Simulation summary

## La5Ag3 (P4/mmm)
r2SCAN meta-GGA results
remark: metallic, and in good metals electrons carry most of the heat
ratio of bulk to shear moduli (K/G): 1.94
compressional wave velocity: 3.06 km/s
sound velocity v_T (shear mode): 1.69 km/s
Debye-averaged speed of sound: 1.89 km/s
θ_D: 179 K
minimum lattice thermal conductivity κ_min: 0.37 W/(m K)

## Cu4Zn5Ga (C2/m)
r2SCAN meta-GGA results
elastic stiffness constant C11: 173 GPa
elastic stiffness constant C12: 82.1 GPa
elastic stiffness constant C13: 86.6 GPa
elastic stiffness constant C22: 162 GPa
elastic stiffness constant C23: 80.9 GPa
elastic stiffness constant C33: 172 GPa

## C49-TiSi2(010)/Si0.5Ge0.5(001) contact with Y replacing Ti at the interface, 1.62×10¹⁴ per cm²
HSE06 hybrid DFT results
remark: an idealized interface; the same calculation in r2SCAN failed its lab check
E(X_Ti, second atomic layer, C49-TiSi2) − E(main interface site): -0.01 eV
segregation-profile energy at the Ti site in the bulk-like region of C49-TiSi2, zero at the main interface site: 1.44 eV

## Au2Bi3 (P21/m)
r2SCAN+rVV10 results
unscreened free-carrier plasma energy ħω_p: 5.26 eV
minimum Drude plasma frequency over polarization directions: 3.98 eV
lowest plasmon excitation energy: 10.52 eV
−ε_1/ε_2 at 633 nm: 0.79
solar absorptance α_s (opaque): 27 %
visible light transmission (VLT) through a 10 nm film: 22 %

## Gd2O3 (Ia-3), (110) surface, ending in GdO2 over O, from the bulk band edges
r2SCAN meta-GGA results
VBM depth below vacuum: 4.92 eV

## HfTi2Al2N5 (R-3m)
r2SCAN meta-GGA results
average DOS within approximately ±0.2 eV of the Fermi level: 0.251 states/eV per atom

## WBSe3 (P-3m1), temperature: 300
r2SCAN+rVV10 results
largest principal value of the r2SCAN BTE lattice thermal conductivity tensor at 300 K: 71.76 W/(m K)
isotopically pure average lattice thermal conductivity at 300 K (r2SCAN, BTE): 68.55 W/(m K)
proportion of heat-carrying phonon scattering due to four-phonon interactions in an r2SCAN BTE calculation at 300 K: 2.8 %
cutoff MFP giving half of the total lattice thermal conductivity at 300 K by the BTE with the r2SCAN meta-GGA: 146.6 nm
lattice thermal conductivity along the a axis at 300 K from the Boltzmann transport equation with r2SCAN: 71.76 W/(m K)
lattice contribution to the thermal conductivity along b at 300 K (Boltzmann transport, r2SCAN meta-GGA): 71.76 W/(m K)

## Sr2TiO(PO4)2 (Cc), Sr on Ti's site, in the growth that favours it most
r2SCAN with HSE06 band edges results
ΔE_f(q = +3) with the Fermi energy at the VBM: 2.18 eV
ΔE_f(q = -1) with the Fermi energy at the VBM: 6.24 eV
ΔE_f(q = -2) with the Fermi energy at the VBM: 7.66 eV

## Ba2ZnGe2O7 (P-421m), at 600 K
r2SCAN meta-GGA results
percentage ratio of third-order to harmonic forces under classical thermal sampling: 23
Γ_4ph as a percentage of Γ_total for heat-carrying phonons: 22
100 × κ_C/(κ_P + κ_C): 34

## Ti4CuZnC2 (P-6m2)
r2SCAN meta-GGA results
Cu atomic magnetic moment μ(Cu): 0.04 Bohr magnetons

## C11H10MoNO4Pt (P-1)
r2SCAN+rVV10 results
occupation n_2p per N atom: 3.0
DOS-weighted average of E − E_VBM over occupied N 2p states: -4.99 eV
occupation n_1s per H atom: 0.6
DOS-weighted average of E − E_VBM over occupied H 1s states: -6.17 eV
occupation n_4d per Mo atom: 5.1
DOS-weighted average of E − E_VBM over occupied Mo 4d states: -2.51 eV

## Ti4NiSi (P4/mcc)
r2SCAN meta-GGA results
volume per atom: 15.2 Å3/atom

## Ti2FeNi (P4/mmm)
r2SCAN meta-GGA results
Ti-site V_zz: 0.65 ×10²¹ V/m²
EFG asymmetry parameter η at the Ti site: 0.00
unsigned quadrupole coupling constant (QCC) of Ti: 3.87 MHz
max. NQR freq. (Ti): 0.829 MHz
Fe-site V_zz: 0.69 ×10²¹ V/m²
EFG asymmetry parameter η at the Fe site: 0.00

## wurtzite-stannite Cu2HgGeS4
CAM-B3LYP results
theoretical E_g^dir: 4.031 eV
observed: band gap = 1.6 eV (high-temperature orthorhombic)

## NbV5Ga2 (Pbam)
r2SCAN meta-GGA results
ρλ figure of merit along the worst transport axis: 20.4 ×10⁻¹⁶ Ω m²
charge-current spin polarization P_j: -3 %

## Li2EuSiO4 (P3121), at 600 K
r2SCAN meta-GGA results
50% quantile of the κ_L-weighted phonon frequency distribution: 54 1/cm
90% quantile of the κ_L-weighted phonon frequency distribution: 218 1/cm